When RhPdIn2 (Pm-3m, cubic) is calculated with MACE-MPA-0 (machine-learned potential), the mean atomic volume is 17.4 A^3/atom.
We ran HSE on Rb2TiWN4 (I-4) (+2% biaxial strain in the (001) plane) and found that its theoretical minimum direct band gap is 2.735 eV, its hole eff. mass (directional harmonic avg.) is 0.673 m0, its ΔE vs. the undeformed cell is 4.091 meV/atom and its mean biaxial stress (tension positive) is 1.723 GPa.
We ran r2SCAN+rVV10 on Ag2AlIO6 (Fm-3m) and found that its mass density is 7.15 g/cc, its E_compound − E_competing phases is 175 meV/atom and its crystal binding energy relative to isolated atoms is 3.77 eV atom⁻¹.
When Ac2PtN2 (I4/mmm, tetragonal) is calculated with r²SCAN, the E_form is -1.28 eV atom⁻¹.
We ran r²SCAN on V2NiH6 (C2/m, monoclinic) and found that its magnetic moment per atom is 0.00 Bohr magnetons per atom.
We ran vdW-DF3-opt1 on Ru5RhAl6 (Cmmm, orthorhombic) and found that its average DOS within approximately ±0.4 eV of the Fermi level is 0.667 states/eV per atom.
When YMg2Pt2 (Cmc21, orthorhombic) is calculated with r²SCAN, the density of states at the Fermi energy is 0.43 per eV per atom.
When BeZn2CdTe4 (P-42m, tetragonal) is calculated with r²SCAN, the E_form is -0.51 eV atom⁻¹.
We ran r2SCAN+U+rVV10 on BaAgCuCl5 (C2/c, monoclinic) and found that its shortest Cu–Cl distance is 2.26 angstrom, its shortest Ag–Cl distance is 2.45 angstrom and its shortest Ba–Cl distance is 3.12 angstrom.
When La2Cu3Zn4Ga (P-4m2) is calculated with r²SCAN, the magnitude of e²qQ/h at the Ga site is 23.4 MHz and the frequency of the uppermost Ga NQR line is 11.7 MHz.
When C13H15N3O8 (P-1, triclinic) is calculated with r2SCAN+rVV10, the conduction-band effective mass at 19° from the a axis is 9.4 m0.
We ran r²SCAN on Ta4AlGa (I422, tetragonal) and found that its average DOS within approximately ±0.2 eV of the Fermi level is 0.509 states/eV per atom, its Drude plasma energy ħω_p averaged over directions is 3.891 eV, its Drude ħω_p (ab-plane component) is 3.299 eV, its c-axis unscreened plasma energy is 4.863 eV, its ρ0λ averaged over transport directions is 14.32 10⁻¹⁶ Ω m² and its (ρλ)_ab is 18.46 10⁻¹⁶ Ω m².
We ran r²SCAN on TiMo3 (Immm, orthorhombic) and found that its mean atomic volume is 15.6 A^3/atom.
When FeCo2 (C2/m, monoclinic) is calculated with r²SCAN, the mean Bader basin volume V_Bader of Fe is 10.9 Å3 and the mean Bader basin volume V_Bader of Co is 11.5 Å3.
We ran r2SCAN+rVV10 on Ca2ZnSb2 (Cmc21) and found that its distance to the convex hull is 0.0 meV/atom, its crystal binding energy relative to isolated atoms is 3.30 eV atom⁻¹, its mass density is 4.66 g/cc and its formation energy with SOC is -0.956 eV atom⁻¹.
We ran DD-r2SCANH on Cs2AlGaS4 (C2, monoclinic) and found that its theoretical bandgap energy is 5.46 eV.
When C7H10N2O2 (P-1) is calculated with r2SCAN+rVV10, the average QTAIM charge of C is 0.56 e, the average QTAIM charge of H is 0.12 e, the average QTAIM charge of O is -1.25 e and the average QTAIM charge of N is -1.33 e.
We ran PBEsol+D3 on In2GaAlN4 (Imm2, orthorhombic) (+2% (001) biaxial strain, out-of-plane dimension fixed) and found that its hole eff. mass (directional harmonic avg.) is 0.711 m0.
When Na3Tl3VI8 (R-3m) is calculated with r2SCAN+U+rVV10, the electric field gradient Vzz at Na is 0.198 ×10²¹ V/m², the Na quadrupolar asymmetry parameter ηQ is 0.45, the magnitude of e²qQ/h at the Na site is 0.499 MHz, the frequency of the uppermost Na NQR line is 0.258 MHz, the electric field gradient Vzz at Tl is -6.20 ×10²¹ V/m² and the Tl quadrupolar asymmetry parameter ηQ is 0.73.
We ran r2SCAN+U shifted to the HSE06 gap on trirutile V2WO6 and found that its long-wavelength refractive index is 2.49, its ion-clamped dielectric constant is 6.20, its real refractive index (589 nm) is 2.78, its birefringence in the long-wavelength limit is 0.026, its birefringence value (Δn) at λ = 589 nm is 0.181 and its direct absorption edge (α = 1 μm⁻¹) is 2.33 eV.
We ran r2SCAN+rVV10 on C3H5CdNO2S (P212121, orthorhombic) and found that its incompressibility is 36 GPa.
When ZrSnTe4 (Cmc21, orthorhombic) is calculated with HSE, the theoretical smallest valence-to-conduction band separation at the same k-point is 0.70 eV.
When RbLiZrTe3 (P21/m) is calculated with r2SCAN+rVV10, the effective mass of holes in the b direction is 0.33 m0, the hole effective mass mh* at 2° to the [101] axis is 0.42 m0 and the hole effective mass mh* at 4° to the [10−1] axis is 7.4 m0.
We ran r2SCAN+rVV10 on C2/m CuNbO3(110) on P42/mnm SnO2(110) and found that its work of separation is 1.77 J m⁻² and its shortest interatomic distance across the interface is 2.07 angstrom.